Calculated properties

* cubic Cd3MgSe4 (P-43m), valence-band holes: r2SCAN with spin–orbit coupling thermoelectric power (TEP) at 300 K with doping of 1e+18 per cubic centimetre 539 μV/K, thermoelectric power (TEP) at 300 K with doping of 1e+19 per cubic centimetre 343 μV/K, thermoelectric power (TEP) at 300 K with doping of 1e+20 per cubic centimetre 162 μV/K, thermoelectric power (TEP) at 300 K with doping of 1e+21 per cubic centimetre 55 μV/K
* tetragonal Bi2Ag2O2SeS (P4mm), valence-band holes: HSE06 with spin–orbit coupling thermoelectric power (TEP) at 300 K with doping of 1e+18 per cubic centimetre 523 μV/K, thermoelectric power (TEP) at 300 K with doping of 1e+19 per cubic centimetre 328 μV/K, thermoelectric power (TEP) at 300 K with doping of 1e+20 per cubic centimetre 161 μV/K, thermoelectric power (TEP) at 300 K with doping of 1e+21 per cubic centimetre 80 μV/K
* stannite-type SnCdCu2Te4, electrons as charge carriers: HSE06 with spin–orbit coupling thermoelectric power (TEP) at 300 K with doping of 1e+18 per cubic centimetre -371 μV/K, thermoelectric power (TEP) at 300 K with doping of 1e+19 per cubic centimetre -183 μV/K, thermoelectric power (TEP) at 300 K with doping of 1e+20 per cubic centimetre -57 μV/K
* InGaSb2 (I-42d), holes: HSE06 with spin–orbit coupling thermoelectric power (TEP) at 300 K with doping of 1e+18 per cubic centimetre 391 μV/K, thermoelectric power (TEP) at 300 K with doping of 1e+19 per cubic centimetre 202 μV/K, thermoelectric power (TEP) at 300 K with doping of 1e+20 per cubic centimetre 67 μV/K